Compound	Symmetry	Theory	ħω_p [eV]	rms Fermi velocity ⟨v_F²⟩^(1/2) [×10⁵ m/s]	Electrical resistivity times electron MFP [×10⁻¹⁶ Ω m²]	ωp,min [eV]	Maximum plasma frequency [eV]	Resistivity scaling figure of merit ρλ for the best axis [×10⁻¹⁶ Ω m²]
SrY4Rh5	P4/mmm	DFT-r2SCAN	4.34	5.97	17.4	4.00	4.95	14.4
Co3Ni	P63/mmc	DFT-r2SCAN	6.29	5.77	9.64	6.21	6.45	7.75